Calculated properties

According to r²SCAN, Sr2La2O5 [C2/c] (temperature: 300) has a κ_L along c at 300 K (r2SCAN-BTE) of 1.86 W m⁻¹ K⁻¹. According to r²SCAN, YScCF2 [P3m1] has a vibrational free energy at 50 K of 54 meV per atom, a vibrational free energy at 100 K of 53 meV per atom, a vibrational free energy at 200 K of 43 meV per atom, a vibrational free energy at 298 K of 25 meV per atom, a vibrational free energy at 600 K of -70 meV per atom and a vibrational free energy at 1000 K of -252 meV per atom. At the r²SCAN level, BaHf4(PO4)6 [R-3] shows an average phonon frequency of the Ba atoms of 80 cm^-1, an average phonon frequency of the Hf atoms of 164 cm^-1, an average phonon frequency of the P atoms of 661 cm^-1 and an average phonon frequency of the O atoms of 508 cm^-1. At the HSE level, a pair made of zirconium substituting for aluminum and carbon substituting for aluminum in alpha-Al2O3 [R-3c] (remark: C_Al–Zr_Al(0) has rearranged away from the named sites; C_Al–Zr_Al(-2) has rearranged away from the named sites; the host may rearrange around C_Al–Zr_Al(-2)) shows a (0/2-) transition level above the valence band of 5.77 eV and a (0/2-) transition level below the conduction band of 2.33 eV. According to r2SCAN+U, Co2FeV3(PO4)6 [P1] has a 300 K effective density of valence-band states N_V of 4.7e+20 cm⁻³, a ΔE to next VB (same spin) of 0.12 eV and a depth of the opposite-spin valence-band top below the VBM of 1.58 eV. At the r²SCAN level, HoAlGe [Cmcm] shows an elastic tensor component C11 of 178 GPa, an elastic tensor component C12 of 62.5 GPa, an elastic tensor component C13 of 33.5 GPa, an elastic tensor component C22 of 157 GPa, an elastic tensor component C23 of 41.4 GPa and an elastic tensor component C33 of 210 GPa. At the r²SCAN level, Ti4CoZn [P4/mmm] shows a Zn quadrupolar coupling magnitude of 5.62 MHz and a highest zero-field quadrupole resonance frequency of the Zn nuclei of 1.68 MHz. At the r²SCAN level, Rb2TiO3 [Cmcm] shows a V/N of 17.4 Å3/atom. According to PET-OMat-S (machine-learned potential), Cr3Si-type V3Ge has a largest normal-mode wavenumber at the simulation cell's Brillouin-zone center of 253.0 cm^-1. According to r²SCAN, La2NiGa4Sn2 [I4/mmm] has an interband ε_2 at 0.5 eV of 82, an interband ε_2 at 0.75 eV of 56, an interband ε_2 at 1 eV of 51, an interband ε_2 at 1.25 eV of 40, an interband ε_2 at 1.5 eV of 33 and an interband ε_2 at 2 eV of 23. According to HSE, a pair made of the boron vacancy and sulfur substituting for nitrogen in cubic BN has a defect magnetic moment μ in the q = +1 state of 1 Bohr magnetons, a defect magnetic moment μ in the q = -1 state of 1 Bohr magnetons and a defect magnetic moment μ in the q = -2 state of 0 Bohr magnetons. At the r²SCAN level, Ba4(HF2)(PF6)3F4 [P-1] shows a V/N of 14.0 Å3/atom. According to r²SCAN, MgGa2GeO6 [C2/c] has an electron–LO-phonon coupling constant α_e of 1.93, an electron polaron stabilization energy of 122 meV, an electron polaron effective mass of 0.51 m_e and a mean longitudinal optical phonon energy of 61 meV. At the r²SCAN level, BaCu2Te2 [I4/mmm] shows a formation energy of -0.81 eV/atom. At the MACE-MPA-0 (machine-learned potential) level, the (010) surface of Be2ZnTe3 [Cc] (12.2 Å film) shows a surface energy γ of 0.29 J/m2. At the r2SCAN+rVV10 level, Cs2K2OCl2 [I4/mmm] shows an electron effective mass of 0.46 m_e. According to r2SCAN+U, Ba2MgPuO6 [Fm-3m] has a magnetic moment of 0.00 μB per atom. According to r²SCAN, YScO3 [R-3] has a modulus of rigidity of 73.0 GPa, a Young's modulus of 191 GPa, a Poisson ratio of 0.31, a calculated density of 4.63 g/cc, a bulk modulus B of 163 GPa and a universal anisotropy factor A_U of 0.31. Experimentally, YScO3 (perovskite, Pnma) has a density of 4.931 g/cm³ (from unit-cell volume). At the r2SCAN+rVV10 with HSE06 band edges level, hydrogen in an interstitial position in Ge3TeSe2 [P3m1] (in the growth environment that most promotes this defect) shows a defect formation energy E^f for a mid-gap Fermi level of 1.54 eV. At the r2SCAN shifted to the HSE06 gap level, Ce2Np2N7 [Fd-3m] shows a direct contribution to the absorption coefficient at 589 nm of 3.8 per μm and a maximum theoretical PV efficiency for a 0.5-micrometer-thick absorber (direct absorption only) of 17.8 %. At the r²SCAN level, LaZnAsN [R3m] shows a bulk modulus of 77 GPa. According to r²SCAN, the (001) surface of GdNiSb2 [P4/nmm] (ending in half a plane of Sb over Gd) has an isotropic surface stress f (tensile positive) of 0.9 N/m. At the r2SCAN + SOC level, RaPb3Cl8 [Pm-3m] shows a valence-band split-off energy of 0.017 eV, a VB spin splitting of 0.00 meV, a linear spin-splitting coefficient for holes of 0.00 eV Å, a SOC-induced conduction-band spin splitting of 0.00 meV and a spin-splitting coefficient α for conduction electrons of 0.00 eV Å. At the r²SCAN level, RaPdO2 [Cmcm] shows an electron effective mass for density of states calculations of 4.7 m_e, a conduction band effective density of states N_c at 300 K of 2.5e+20 cm⁻³, an energy offset of the second conduction band from the first of 0.27 eV, a hole effective mass m_h* of 1.0 m_e, a DOS effective mass m*_DOS (holes) of 3.3 m_e and a 300 K effective density of valence-band states N_V of 1.5e+20 cm⁻³.